Simulation summary

When V6CrSi [Amm2] is calculated with r²SCAN, the spectral width of the hyperbolic regime is 0.00 eV and the mean ε2 over 800–2500 nm (interband only, no Drude term) is 54. When MgIn₇La₄Pt₂Li₂ [P1] (biaxial ε_∥ = -1.5%, (001) plane) is calculated with HSE06, the computed band gap is 0.00 eV.